Calculated properties

We ran HSE on a Li dopant on a Zn site (LiZn) in Cu1 In1 S5 Zn3 (space group P1) (site 1a at 0.99 0.4 0.79) and found that its transition level above valence band (0/-1) is 0.14 eV and its transition level below conduction band (0/-1) is 2.04 eV.

When a Fe dopant on a Ga site (FeGa) in zinc-blende gallium mononitride (space group F-43m) is calculated with HSE, the transition level above valence band (+1/0) is 0.19 eV, the transition level below conduction band (+1/0) is 2.82 eV, the transition level above valence band (0/-1) is 2.79 eV and the transition level below conduction band (0/-1) is 0.21 eV. When GaN (P63mc) is measured, the defect level below the conduction band is 0.58 eV (for Fe, acceptor, Ga site, electron trap E3, DLTS) and the defect level below the conduction band is 0.5 eV (for Fe, acceptor-like trap, approximate).

When interstitial O (O<sub>i</sub>) in O20 Sn9 Ti1 (space group C2/m) is calculated with r²SCAN with HSE06 band edges, the transition level above valence band (-1/-2) is 3.21 eV and the transition level below conduction band (-1/-2) is 0.06 eV.

When interstitial O (O<sub>i</sub>) in bismuth tetratitanate (Bi<sub>2</sub>Ti<sub>4</sub>O<sub>11</sub>) (space group C2/c) is calculated with r²SCAN with HSE06 band edges, the transition level above valence band (+4/+3) is 0.28 eV and the transition level below conduction band (+4/+3) is 3.32 eV.

We ran HSE on an O dopant on a P site (OP) in Mg2 P2 Zn1 (space group P3m1) (site 1c at 2/3 1/3 0.13) and found that its transition level above valence band (+1/-1) is 1.50 eV and its transition level below conduction band (+1/-1) is 0.15 eV.

When a Mg dopant on a La site (MgLa) in α-dilanthanum trisulfide (site 4c at 0.26 0.25 0.96) is calculated with DD-RSH-CAM, the transition level above valence band (+1/-1) is 1.05 eV and the transition level below conduction band (+1/-1) is 0.87 eV.

When a vacancy on the Ga sublattice (VGa) in defect chalcopyrite zinc gallium telluride (site 2b at 0 0 0.5) is calculated with HSE (remark: further charges may be stable), the transition level above valence band (-1/-2) is 0.87 eV, the transition level below conduction band (-1/-2) is 0.93 eV, the transition level above valence band (-2/-3) is 1.21 eV and the transition level below conduction band (-2/-3) is 0.59 eV.

We ran r²SCAN with HSE06 band edges on interstitial Y (Y<sub>i</sub>) in orthorhombic Y<sub>2</sub>TiO<sub>5</sub> (remark: further charges may be stable) and found that its transition level above valence band (+3/+2) is 3.65 eV, its transition level below conduction band (+3/+2) is 1.54 eV and its transition level above valence band (+2/+1) is 4.36 eV.

We ran HSE on Cd vacancy in MgCdSi2P4 (space group I-4) (remark: further charges may be stable) and found that its transition level above valence band (+2/0) is 0.29 eV, its transition level below conduction band (+2/0) is 1.83 eV, its transition level above valence band (0/-1) is 0.64 eV, its transition level below conduction band (0/-1) is 1.47 eV, its transition level above valence band (-1/-2) is 0.91 eV and its transition level below conduction band (-1/-2) is 1.20 eV.

We ran HSE on Se on P's site in In4AsP3 (space group Amm2) (site 4d at 0 0.25 0.62) and found that its transition level above valence band (+1/0) is 1.10 eV and its transition level below conduction band (+1/0) is 0.00 eV.

When a Si dopant on an Al site (SiAl) in amorphous O<sub>57.14</sub>Al<sub>28.57</sub>Mg<sub>14.29</sub> (mean over sites) is calculated with HSE (remark: this method failed its lab check; a learned potential made the glass), the transition level above valence band (+1/-1) is 4.63 eV and the transition level below conduction band (+1/-1) is 0.55 eV.

We ran r²SCAN+rVV10 with HSE06 band edges on a B dopant on a Si site (BSi) in orthorhombic silicon(IV) selenide and found that its transition level above valence band (0/-1) is 0.90 eV and its transition level below conduction band (0/-1) is 1.72 eV.